Simulation summary

According to r2SCAN, orthorhombic CuSr₄O₅ (Pmmn, #59) has a unit cell volume (Z = 8) of 1249 Å³.

According to PBEsol, tetragonal In₂ZnLaAl (I4mm, #107) has a cell volume V (Z = 2) of 225.9 Å³.

At the r2SCAN+rVV10 level, monoclinic Ba₁₁Sb₄Te₅ (Cc, #9) shows a volume of the conventional unit cell of 3362 Å³ and a number of formula units Z of 4.

According to r2SCAN+SOC, trigonal Au₃Ca₂ (P3̄m1, #164) has a cell volume V (Z = 1) of 124.7 Å³.

According to r2SCAN, monoclinic Na₄P₂S₆ (C2/m, #12) has a volume of the unit cell (Z = 2) of 544.8 Å³.

At the PET-OMat-S (machine-learned potential) level, tetragonal TaGe (I4̄m2, #119) shows a cell volume of 72.98 Å³ and a number of atoms in the cell of 4.

At the r2SCAN level, tetragonal AlAuMn₄ (P4/mmm, #123) shows a cell volume V of 90.30 Å³ and a number of atoms in the cell of 6.

At the GFN1-xTB (tight binding) level, tetragonal Si₅C₃Ge₂ (I4̄m2, #119) shows a conventional cell volume of 302.5 Å³ and a number of formula units Z of 2.

At the HSE06 level, tetragonal CrMg₆LiO₈ (P4/mmm, #123) shows a unit cell volume of 146.1 Å³ and a number of atoms in the cell of 16.

According to PET-MAD-S 1.6 (machine-learned potential), rhombohedral NaPSeTe (R3m, #160) has a unit cell volume (hexagonal axes) of 292.1 Å³ and a number of formula units Z of 3.

At the PBEsol level, monoclinic Al₈C₃Ge₃ (C2/m, #12) shows a unit cell volume of 441.6 Å³ and a number of atoms in the cell of 28.

According to r2SCAN+rVV10, hexagonal Nb₂Cu₃N₃S (P6₃/mmc, #194) has a conventional cell volume of 227.5 Å³, a number of atoms in the cell of 18 and a volume per atom of 12.64 Å³.

According to PBE, LaCo4B (P6/mmm) has a volume of the unit cell of 156.0 Å³, a number of atoms in the cell of 12 and a volume per atom of 13.00 Å³.

At the r2SCAN+D3(BJ) level, hexagonal GaAuSSe (P6₃mc, #186) shows a unit cell volume (Z = 2) of 181.5 Å³ and a volume per atom of 22.69 Å³.

According to r2SCAN, monoclinic Zn₂HgMgTe₂Se₂ (C2, #5) has a volume of the unit cell of 450.7 Å³ and a number of atoms in the cell of 16.

At the r2SCAN+D3(BJ) level, alpha-HgI₂ shows a cell volume (6 atoms) of 245.6 Å³.

According to Stillinger-Weber (force field), Hg4ZnSeTe4 (R3m) has a volume of the unit cell (hexagonal axes) of 942.0 Å³, a number of formula units Z of 3 and a volume per atom of 31.40 Å³.

At the HSE06 level, orthorhombic CdCu₂SiSe₂Te₂ (Fmm2, #42) shows a unit cell volume of 814.3 Å³, a number of formula units Z of 4 and a volume per atom of 25.45 Å³.

At the EAM (force field) level, WCu5PtNi (I4mm) (remark: doubtful: it relaxed to a cell whose proportions differ from the given one's by over 8%) shows a volume of the unit cell (32 atoms) of 399.5 Å³.

According to PBEsol, Ta3InC (Pm-3m) has a volume of the unit cell of 79.85 Å³ and a number of formula units Z of 1.

At the r2SCAN level, tetragonal WZnSr₂N₄ (I4̄, #82) shows a unit cell volume (16 atoms) of 250.7 Å³ and a volume per atom of 15.67 Å³.

At the r2SCAN level, cubic FeScBa₂O₆ (Fm3̄m, #225) shows a volume of the conventional unit cell (40 atoms) of 512.9 Å³.

At the PBEsol level, orthorhombic AlW₂Ge₃ (Amm2, #38) shows a conventional cell volume (12 atoms) of 178.4 Å³.

According to PBEsol, wolframite-type ScTaO4 (P2/c) has a conventional cell volume (Z = 2) of 138.5 Å³.